| Crystal | Symmetry | Method | net moment per magnetic atom from an unconstrained noncollinear calculation [μB] |
|---|---|---|---|
| RuNiLaBaO6 | R3 | r2SCAN meta-GGA | 0.00 |
| Li3Mg2Mo3O8 | I213 | r2SCAN+U | 0.00 |